{"formula": "Mg₂Ni₅AlB₂", "sg": "P4/mbm", "xc": "r2SCAN", "theoretical band gap E_g [eV]": 0.00}
{"formula": "WAs₂S₂", "sg": "Pc", "xc": "r²SCAN+rVV10", "V/N [A^3/atom]": 20.9}